First-principles data

According to r2SCAN, BaLa2O5Pt [P4/mbm, No. 127] has a constant-volume heat capacity (Cv, 50 K) of 54.0 J/(mol K), a constant-volume heat capacity (Cv, 100 K) of 110.7 J/(mol K), a constant-volume heat capacity (Cv, 200 K) of 167.4 J/(mol K), a constant-volume heat capacity (Cv, 298 K) of 191.7 J/(mol K), a constant-volume heat capacity (Cv, 600 K) of 215.1 J/(mol K) and a constant-volume heat capacity (Cv, 1000 K) of 220.5 J/(mol K).
According to r2SCAN, Nb15Ti [Pm-3m, No. 221] has an energy above the ground-state hull of 9 meV/atom, an atomisation energy per atom of 6.31 eV atom⁻¹, a DOS(E_F) of 1.43 per eV per atom, a γ_bare of 53.9 mJ/(mol K²) and a mass per unit volume of 8.32 g/cm^3.